DFT results

At the r²SCAN with HSE06 band edges level, interstitial Li in CsOH·2H2O (Pca21) (remark: further charges may be stable) shows a trap level E_t − E_v (0/+) of 4.82 eV and a trap depth E_c − E_t (0/+) of 1.61 eV.
At the DFT-r2SCAN level, the Va(Zn)–Sn(In) pair in indium gallium zinc oxide InGaZnO4 (P2/m, no. 10) (alloy with ordered site occupancy) (remark: the host may rearrange around Sn_In–v_Zn(+1); Sn_In–v_Zn can rearrange into a lower defect) shows a trap level E_t − E_v (−/+) of 0.04 eV.
At the DFT-HSE06 level, the point defect As(Mg) in Mg2AsN3 (Cmc2_1, no. 36) (remark: further charges may be stable) shows a trap level E_t − E_v (+/3+) of 1.26 eV, a trap depth E_c − E_t (+/3+) of 2.84 eV, a trap level E_t − E_v (−/+) of 3.14 eV and a trap depth E_c − E_t (−/+) of 0.96 eV.
At the DFT-HSE06 level, P on Ge's site next to interstitial F in zinc-blende SiGe (F-43m) (an ordered alloy) (remark: P_Ge–F_i(+2) can rearrange into a lower defect; at or just beyond a band edge in HSE06) shows a trap level E_t − E_v (0/2+) of 0.00 eV and a trap depth E_c − E_t (0/2+) of 1.09 eV.